Na4SiCS6 [C2]
functional: DFT (PBE)
cell volume V (24 atoms): 548.3 Å³

NiFBr [P2$_1$/m]
functional: BEEF-vdW
volume of the unit cell (6 atoms): 118.5 Å³

Zr$_3$Se$_2$Te$_4$ [P-3m1]
functional: vdW-DF3-opt1
cell volume (Z = 1): 248.8 Å³
volume per atom: 27.64 Å³

SrZnAl$_2$Ge [I4mm]
functional: r2SCAN meta-GGA
unit-cell volume (10 atoms): 205.4 Å³

ordered Ga$_{0.75}$Al$_{0.25}$As [P3m1]
functional: DFT (PBEsol)
unit cell volume: 364.1 Å³
number of atoms in the cell: 16

RbNaMgBr4 [P21/m]
functional: r2SCAN+rVV10
volume of the unit cell (14 atoms): 452.1 Å³

Ti4CO [Imma]
functional: r2SCAN meta-GGA
volume of the unit cell: 301.7 Å³
number of atoms in the cell: 24

Fe$_3$O$_4$ [P2/m]
functional: r2SCAN+U
unit cell volume: 303.8 Å³
number of atoms in the cell: 28

ordered Hf$_{0.5}$Ti$_{0.5}$C [Pmmn]
functional: SevenNet-l3i5 (machine-learned potential)
unit cell volume (8 atoms): 91.58 Å³

ordered MgS$_{0.6}$Se$_{0.4}$ [Immm]
functional: PET-MAD-S 1.6 (machine-learned potential)
unit cell volume: 376.0 Å³
number of atoms in the cell: 20

Ba$_2$OsO$_6$ [P-3m1]
functional: r2SCAN meta-GGA
unit cell volume (Z = 1): 128.6 Å³

PtRhO$_4$ [Cmmm]
functional: r2SCAN meta-GGA
unit cell volume: 127.7 Å³
number of formula units Z: 2
volume per atom: 10.64 Å³

Pb$_2$OFCl [Cmme]
functional: SevenNet-l3i5 (machine-learned potential)
volume of the conventional unit cell: 442.0 Å³
number of formula units Z: 4

Hf3Be2C4 [R-3m]
functional: r2SCAN meta-GGA
volume of the unit cell (hexagonal axes, 54 atoms): 576.7 Å³

Au2AlGaS4 [I222]
functional: r2SCAN+D3(BJ)
unit cell volume (16 atoms): 341.5 Å³
volume per atom: 21.35 Å³

TaGa2 [Cmcm]
functional: optB86b-vdW
unit-cell volume: 193.6 Å³
number of formula units Z: 4

Ag$_3$AsO$_3$ [R3c]
functional: r2SCAN meta-GGA
cell volume V (hexagonal axes, 42 atoms): 595.5 Å³
volume per atom: 14.18 Å³

TaAlF6 [Fm-3m]
functional: r2SCAN meta-GGA
unit cell volume (32 atoms): 765.1 Å³

Mg3Hg2ZnTe6 [Cm]
functional: MACE-MPA-0 (machine-learned potential)
conventional cell volume (Z = 2): 832.5 Å³

BiW$_2$Se$_3$SBr$_2$Cl [P-1]
functional: r2SCAN meta-GGA
cell volume (Z = 4): 1059 Å³

CaPtAuAl$_2$ [P4/nmm]
functional: r2SCAN meta-GGA
cell volume V: 194.7 Å³
number of formula units Z: 2

hcp Ni [P63/mmc]
functional: ADP (force field)
volume of the unit cell (2 atoms): 21.90 Å³

Y$_2$AlSi$_2$ [Immm]
functional: DFT (PBEsol)
cell volume: 198.3 Å³
number of atoms in the cell: 10

Ca$_2$Rh [I4/mcm]
functional: r2SCAN meta-GGA
unit-cell volume: 308.0 Å³
number of atoms in the cell: 12